First-principles data

ZnMgSiO4 (space group Cmc21) | HSE06 hybrid DFT | density: 4.892 g cm⁻³ | average distance from each atom to its closest neighbor: 1.852 Å | unit-cell parameter a: 2.760 Å | lattice parameter b: 9.437 Å | c-axis lattice parameter: 9.476 Å | average nearest-neighbor distance around Mg (CN = 4): 2.043 Å
Fe68B16Ni10Mo4Si2 metallic glass | r2SCAN meta-GGA (remark: a learned potential made the glass) | density: 7.61 g cm⁻³
ZrPd8In7 (space group Pm-3m) | r2SCAN meta-GGA | density: 10.29 g cm⁻³ | energy above the convex hull of competing phases: 33 meV per atom | cohesive energy per atom: 4.05 eV atom⁻¹ | DOS at the Fermi level: 0.38 per eV per atom
Cu2La2O5 (space group Pbam) | r2SCAN+U | density: 7.17 g cm⁻³
L12 Co3Ti (space group Pm-3m) | r2SCAN meta-GGA | density: 8.09 g cm⁻³ | cohesive energy per atom: 4.85 eV atom⁻¹ | DOS at the Fermi level: 0.84 per eV per atom
La5Sn3N (space group P63/mcm) | r2SCAN meta-GGA | density: 6.61 g cm⁻³
ordered FeGa0.2Al0.8 (space group Pmmm) | r2SCAN meta-GGA | density: 6.03 g cm⁻³ | energy above the convex hull of competing phases: 38 meV per atom | cohesive energy per atom: 4.24 eV atom⁻¹ | DOS at the Fermi level: 0.21 per eV per atom
PbPtSbO6 (space group P312) | r2SCAN meta-GGA | density: 8.519 g cm⁻³ | average distance from each atom to its closest neighbor: 2.044 Å | unit-cell parameter a: 5.284 Å | c-axis lattice parameter: 4.997 Å | average distance from the Sb site to its 6 nearest neighbors: 2.003 Å